DFT results

* Mg$_{7}$S$_{5}$Se$_{2}$ in No. 166: MACE-MPA-0 (machine-learned potential) unit cell volume (hexagonal axes, 42 atoms) 780.5 Å³
* PtS2 in P-3m1: PET-OMAD-S+D3(BJ) (machine-learned potential) unit cell volume 48.29 Å³, number of formula units Z 1
* Ba$_{2}$Ag$_{2}$S$_{2}$Se in No. 12: vdW-DF-cx unit cell volume 383.8 Å³, number of atoms in the cell 14, volume per atom 27.41 Å³
* KZr$_{2}$(PO$_{4}$)$_{3}$ in No. 167: r2SCAN unit cell volume (hexagonal axes) 1601 Å³, number of formula units Z 6, volume per atom 14.82 Å³
* Mn5Co4Ni in P4/mmm: PBEsol unit cell volume 112.5 Å³, number of atoms in the cell 10, volume per atom 11.25 Å³
* CaHfMoO$_{6}$ in No. 149: r2SCAN unit cell volume (Z = 1) 119.5 Å³
* MnReB8 in P2/m: HSEsol unit cell volume 75.73 Å³, number of atoms in the cell 10
* LaYSbO$_{2}$ in No. 107: r2SCAN unit cell volume 212.9 Å³, number of atoms in the cell 10
* PtAu5 in C2/m: HSE06 unit cell volume (Z = 2) 205.3 Å³
* CsPbBr$_{3}$ in No. 63: HSEsol unit cell volume (Z = 4) 815.6 Å³
* WMoO4 in Cmmm: PET-OMAD-S (machine-learned potential) unit cell volume 130.9 Å³, number of atoms in the cell 12, volume per atom 10.91 Å³
* GdMgPt2 in P63/mmc: PBE unit cell volume 160.7 Å³, number of atoms in the cell 8
* HfAuGa in F-43m: PET-OMat-S (machine-learned potential) unit cell volume 245.8 Å³, number of formula units Z 4, volume per atom 20.49 Å³
* Y$_{3}$PSe$_{2}$ in No. 12: r2SCAN unit cell volume (12 atoms) 283.2 Å³
* W in Im-3m: vdW-DF-cx unit cell volume (2 atoms) 31.44 Å³
* Zn2PN3 in Cmc21: HSE06 unit cell volume (24 atoms) 251.7 Å³
* Zn$_{2}$InAl$_{3}$ in No. 42: MACE-MPA-0 (machine-learned potential) unit cell volume (24 atoms) 432.6 Å³
* Li2SrCaMg2Si2N6 in C2: PBEsol unit cell volume 334.0 Å³, number of atoms in the cell 28
* HgCd2SeS2 in Cmc21: r2SCAN+rVV10 unit cell volume 631.2 Å³, number of formula units Z 4
* NbSnSSe$_{3}$ in No. 8: r2SCAN+rVV10 unit cell volume (Z = 2) 292.5 Å³, volume per atom 24.38 Å³
* AgMg$_{2}$AlS$_{4}$ in No. 121: r2SCAN+rVV10 unit cell volume 347.8 Å³, number of atoms in the cell 16
* Cu$_{3}$AgP$_{8}$ in No. 4: PBEsol unit cell volume 389.0 Å³, number of formula units Z 2
* SnGeO$_{2}$ in No. 129: LDA unit cell volume 119.8 Å³, number of formula units Z 2
* NiGe in No. 141: r2SCAN unit cell volume (Z = 4) 101.4 Å³, volume per atom 12.68 Å³